Computed values

When rock-salt ytterbium monoselenide is calculated with HSEsol, the unit cell volume (8 atoms) is 203.3 Å³ and the volume per atom is 25.41 Å³.

When ZrMn4P2 [P42/mnm] is calculated with r2SCAN, the conventional cell volume (14 atoms) is 184.7 Å³.

We ran PW91 on fcc iridium and found that its unit cell volume (4 atoms) is 58.27 Å³.

When rhombohedral BeHg3TeS3 [R3m, rhombohedral] is calculated with SOGGA, the unit-cell volume (hexagonal axes, Z = 3) is 572.0 Å³.

We ran rev-vdW-DF2 on Bi4Ge3O12 [I4/mmm] and found that its conventional cell volume is 461.4 Å³, its number of formula units Z is 2 and its volume per atom is 12.14 Å³.

We ran optPBE-vdW on trigonal RbInAsH [P3m1, trigonal] and found that its unit cell volume (4 atoms) is 108.7 Å³.

We ran MACE-MPA-0 (machine-learned potential) on rhombohedral V5CN4 [R-3m, rhombohedral] and found that its unit cell volume (hexagonal axes) is 258.8 Å³ and its number of formula units Z is 3.

When HfNb3N2 [P4mm] is calculated with PBEsol, the conventional cell volume is 80.58 Å³, the number of formula units Z is 1 and the volume per atom is 13.43 Å³.